Simulation summary

| crystal | space group | theory | result |
|---|---|---|---|
| Nb3WSe8 | Cm | r2SCAN+rVV10 | B_0 47 GPa |
| Ti4AuC2 | Cmcm | DFT-r2SCAN | C44 85.4 GPa; C55 117 GPa; C66 141 GPa |
| Al2Zn9Ca3 | Immm | DFT-r2SCAN | R(450 nm) 66 %; R(550 nm) 65 %; R(633 nm) 69 %; R(650 nm) 69 % |
| YLaO2 | R-3m | DFT-HSE06 | volume 21 Å3/atom |